Simulation summary

r2SCAN meta-GGA run on ScHfPSe (R3m, #160) (remark: metallic, and in good metals electrons carry most of the heat) finished: bulk over shear modulus = 1.77, longitudinal sound speed = 5.11 km/s, transverse sound speed = 2.90 km/s, mean sound speed = 3.23 km/s, Debye temperature = 358 K, minimum lattice thermal conductivity = 0.84 W/(m K)